Computed values

Sb2Se3 [C2/m]
functional: r²SCAN+SOC
remark: The undoped crystal's own electrons and holes change the coefficient by 10 μV/K or more up to 10¹⁸ per cm³ at 600 K and up to 10¹⁹ at 900 K, and the second set's often at heavier doping and lower temperature too. Those values, of which some even have their sign reversed, hang on the gap, and on giving electrons and holes the same relaxation time. r2SCAN usually makes a gap too narrow. HSE06 gives these bands a gap of 0.75 eV
thermopower S (undoped, T = 300 K): -392 μV/K
thermopower S (undoped, T = 600 K): -246 μV/K
thermopower S (undoped, T = 900 K): -198 μV/K

orthorhombic Au<sub>2</sub>LaSb [Pmmn, no. 59]
functional: r²SCAN
spectral width of the hyperbolic regime: 0.00 eV
interband ε<sub>2</sub> averaged over 800–2500 nm: 37

SrPdGa2Ge [Imm2]
functional: r²SCAN
theoretical density: 6.73 g/cm³

orthorhombic Al<sub>5</sub>Ni<sub>2</sub>Sr [Immm, no. 71]
functional: r²SCAN
interband ε<sub>2</sub> averaged over 800–2500 nm: 33

orthorhombic LaGeBi [Cmcm, no. 63]
functional: r²SCAN+rVV10
density of states at the Fermi level with spin-orbit coupling: 0.31 per eV per atom

monoclinic Ga<sub>4</sub>Mn<sub>3</sub> (31-1) surface [C2/m, no. 12]
functional: r²SCAN
surface energy σ: 1.12 J/m2

ZrSnS3 [Pnma], In on Sn's site
functional: DD-RSH-CAM
(0/+1) thermodynamic transition level above the valence band edge: 0.77 eV
(0/+1) thermodynamic transition level below the conduction band edge: 0.88 eV
(-1/0) thermodynamic transition level above the valence band edge: 0.87 eV
(-1/0) thermodynamic transition level below the conduction band edge: 0.77 eV

tetragonal Ga<sub>3</sub>Rh<sub>2</sub>Co [P4/mmm, no. 123]
functional: r²SCAN
theoretical VBM–CBM gap: 0.00 eV

monoclinic SbSe<sub>2</sub> [C2/m, no. 12]
functional: HSE06
theoretical minimum direct energy gap: 1.29 eV

tetragonal MgMnSe<sub>2</sub>O<sub>8</sub> [I-4m2, no. 119]
functional: r²SCAN+U
Néel temperature: 9.3 K
mean-field ordering temperature: 23 K
paramagnetic Curie temperature θ<sub>p</sub>: -30 K
spin wave (SW) bandwidth W<sub>SW</sub>: 2.7 meV
maximum magnon velocity v<sub>max</sub>: 2.0 km s⁻¹
lowest spin-wave speed c<sub>min</sub>: 0.02 km s⁻¹

hexagonal TaMoS<sub>2</sub>Se<sub>2</sub> [P-6m2, no. 187]
functional: LDA
theoretical VBM–CBM gap: 0.00 eV

tetragonal Al<sub>2</sub>Cu<sub>3</sub>Nd<sub>4</sub>Ca<sub>4</sub>O<sub>16</sub> [I4/mmm, no. 139]
functional: r²SCAN linear response, Monte Carlo
Néel point calculated by the linear-response method: 296 K

orthorhombic ZnHg<sub>2</sub>Cd<sub>2</sub>Se<sub>5</sub> [Imm2, no. 44]
functional: PBEsol
polycrystalline shear modulus in the Voigt-Reuss-Hill approximation: 16.58 GPa
isotropic Young's modulus in the Voigt–Reuss–Hill (VRH) scheme: 45.13 GPa
Voigt-Reuss-Hill Poisson ratio ν<sub>VRH</sub>: 0.361
aggregate compressional wave velocity V<sub>P</sub>: 3.385 km s⁻¹
polycrystalline transverse sound velocity: 1.580 km s⁻¹
Debye temperature from elastic constants: 176.2 K

rhombohedral Bi<sub>2</sub>GeTe<sub>4</sub> [R-3m, no. 166]
functional: r²SCAN+rVV10 and r²SCAN
electron Fröhlich parameter α<sub>e</sub>: 0.353
polaron binding energy for electrons: 4.9 meV
effective mass of the electron polaron: 0.13 m₀
hole Fröhlich parameter α<sub>h</sub>: 0.421
E<sub>bind</sub> of the hole polaron: 5.8 meV
hole effective mass including the polaron correction: 0.17 m₀

orthorhombic In<sub>5</sub>AgBa<sub>6</sub> [Cmmm, no. 65]
functional: r²SCAN
PDOS(E<sub>F</sub>) of barium 5d orbitals per eV per atom of Ba: 0.51
PDOS(E<sub>F</sub>) of silver 4d orbitals per eV per atom of Ag: 0.024
PDOS(E<sub>F</sub>) of indium 5s orbitals per eV per atom of In: 0.046
PDOS(E<sub>F</sub>) of indium 5p orbitals per eV per atom of In: 0.83

tetragonal CoYLa<sub>2</sub>Ca [P4/mmm, no. 123]
functional: r²SCAN
avg. Bader charge (Ca): 0.93 e
avg. Bader charge (La): 0.47 e
avg. Bader charge (Y): 0.35 e
avg. Bader charge (Co): -2.12 e